r²SCAN predicts that CuMgSr2Zn2 in Ibam, no. 72 has an imaginary dielectric function ε_2 (interband only) at 3 eV of 4.9 and an imaginary dielectric function ε_2 (interband only) at 5 eV of 3.2.
PET-MAD-S 1.6 (machine-learned potential) predicts that CuO in P42/mmc, no. 131 (+1.5% biaxial strain in the (100) plane) has a ΔE vs. the undeformed cell of 5.061 meV atom⁻¹ and an avg. in-plane stress (+ = tension) of 5.021 GPa.